First-principles data

r²SCAN+rVV10 with HSE06 band edges run on Ga5As3Se3 (Pmm2, No. 25), vacancy on the As sublattice (VAs), 2g site at (0, 0.17, 0.76), under growth conditions most favorable to the defect (remark: further charges may be stable) finished: formation energy with Fermi level in mid gap = 2.84 eV
r²SCAN+rVV10 run on In6Se7 (P21/m), neutral In vacancy, In-rich finished: defect formation energy = 0.75 eV
DFT (r2SCAN) run on HgCo2Gd2 (Cmmm, No. 65) finished: unscreened plasma energy of free electrons = 4.08 eV, least unscreened plasma energy over polarisations = 3.59 eV, lowest plasmon = 12.92 eV, sunlight absorbed by an opaque piece = 43 %, daylight through a 10 nm film = 27 %, width of hyperbolic range = 0.00 eV
DFT (r2SCAN) run on BiRh3O6 (Cmmm), at 600 K (remark: metallic, and in good metals electrons carry most of the heat; the lattice part leaves out scattering by electrons, so may be too high) finished: lattice thermal conductivity = 8.7 W/(m K), isotopically pure lattice thermal conductivity = 8.7 W/(m K), lattice thermal conductivity in 100 nm grains = 5.2 W/(m K), lattice thermal diffusivity = 2.7 mm²/s, isochoric heat capacity = 3.25 MJ/(m³ K), heat capacity weighted anharmonic linewidth percent of frequency = 2.5
r²SCAN+rVV10 run on C14H19NO5 (P1, No. 1) finished: shear modulus = 6.1 GPa, Young's modulus = 15.6 GPa, Poisson ratio = 0.28, density = 1.37 g/cm³, hydrostatic bulk modulus = 11.2 GPa, universal anisotropy index = 1.9
DFT (r2SCAN) run on LaMgN3 (P-1) finished: states at the Fermi level = 0.19 per eV per atom
hybrid DFT (HSE06) run on TiRb2BrCl5 (I4mm, No. 107), +1.5% [110] uniaxial strain finished: lattice constant a = 7.274 Å, lattice constant c = 10.22 Å, density = 2.924 g/cm³, mean distance to the nearest neighbour = 2.641 Å, shortest distance from Ti to its first shell of neighbours = 2.330 Å, longest distance from Ti to its first shell of neighbours = 2.529 Å
SevenNet-l3i5 (machine-learned potential) run on RhSrF6 (R-3, No. 148), lattice fixed to that of CaRhF6 finished: lowest optical phonon at the zone centre (negative if imaginary) = 104.7 cm⁻¹
r²SCAN+DMFT at 600 K with a fixed double counting run on MoMnC (P4/mmm) finished: magnetic ions' share of the states at the poorer edge of the gap by DMFT, taken as 0 if there is no gap or a wide band sets it = 0.00 %
hybrid DFT (HSE06) run on CsMnBr3 (P63/mmc) finished: calculated least direct gap = 4.76 eV
hybrid DFT (HSE06) run on Sn2Si5C4Ge3 (Cm) finished: density of states within about 0.4 eV of the Fermi level = 0.088 states/eV per atom
r²SCAN + spin-orbit coupling run on Pb2As3O6Br (P21/m, No. 11), electrons finished: Seebeck coefficient at 900 K (doping 1e+18 per cm³) = -724 μV/K, Seebeck coefficient at 900 K (doping 1e+19 per cm³) = -526 μV/K, Seebeck coefficient at 900 K (doping 1e+20 per cm³) = -328 μV/K, Seebeck coefficient at 900 K (doping 1e+21 per cm³) = -138 μV/K
DFT (r2SCAN) run on Ba4IrGa (C2/c) finished: mean Bader basin volume (Ba) = 35.6 Å³, mean Bader basin volume (Ir) = 35.9 Å³, mean Bader basin volume (Ga) = 60.2 Å³
a test of r²SCAN+U's magnetic order (no splitting calculated) run on SrCu2O3 (I41/amd) (remark: not an altermagnet) finished: mean altermagnetic splitting in HSE06 = 0.000 eV
DFT (r2SCAN) run on Nb2Ge (I4/mmm, No. 139) finished: calculated band gap = 0.00 eV [measured: Nb2Ge (phase not stated): band gap = 0 eV (a metal, no gap)]
r²SCAN+rVV10 run on HfSi2(010)/BaSe(100) (remark: this method failed a lab check: work of separation) finished: work of separation = 0.78 J/m²